Calculations on NH<sub>6</sub>AsO<sub>4</sub> (I-42d, #122) with DFT-LDA yield a unit cell volume of 427.7 Å³ and a number of atoms in the cell of 48. Calculations on BaRhAgSn<sub>2</sub> (I-4m2, #119) with r2SCAN meta-GGA yield a unit cell volume (10 atoms) of 256.6 Å³. Calculations on rock-salt AgCl (Fm-3m) with PET-MAD-S 1.6+D3(BJ) (machine-learned potential) yield a unit cell volume (Z = 4) of 167.2 Å³ and a volume per atom of 20.90 Å³. With PW91, we obtain for CdHgSTe (P3m1, #156) a unit cell volume of 125.6 Å³ and a number of atoms in the cell of 4.